Computed values

At the r2SCAN meta-GGA level, C4 Ca1 Cd3 O12 [R32, rhombohedral] shows a computed minimum direct band gap of 4.39 eV.
According to r2SCAN meta-GGA, Ge1 Ru5 Sc6 [Immm, orthorhombic] has a L* of 73, a CIELAB a* of 0.00, a b* value of 5 and a C* value in CIELAB color space of 5.
At the r2SCAN meta-GGA level, a (20-25)-oriented surface of Ga7 Li3 [R-3m, rhombohedral] shows a surface energy of 0.50 J/m^2.
At the TM level, Fe1 Mg1 Sc2 [P4/mmm, tetragonal] (under biaxial strain of +2% in the (001) plane) shows an electronic DOS in a window of about ±0.2 eV centered on the Fermi energy of 0.445 states/eV per atom and an average in-plane normal stress (+ tensile, − compressive) of 2.917 GPa.